Computed values

half-Heusler HfIrBi (F$\bar{4}$3m) (pair: Bi Hf) was studied in a learned potential, where its cost of the cheapest exchange of two atoms by a learned potential, in cells that it relaxed and DFT didn't equals 2.72 eV and its height of the lowest other order in the smallest cells, or in any if it lies clearly below the crystal, by a learned potential, in cells that it relaxed and DFT didn't equals 143 meV per atom.